DFT results

Calculations on C on As's site in CuAu-ordered InAlAs2 (space group P-4m2) with r2SCAN+rVV10 with HSE06 band edges yield a transition level above valence band (0/-1) of 0.04 eV and a transition level below conduction band (0/-1) of 1.49 eV.
With r2SCAN+rVV10 with HSE06 band edges, we obtain for the V_S defect in zinc-blende HgS (remark: further charges may be stable) a transition level above valence band (+2/+1) of 0.38 eV, a transition level below conduction band (+2/+1) of 0.01 eV, a transition level above valence band (+1/0) of 0.39 eV and a transition level below conduction band (+1/0) of 0.00 eV.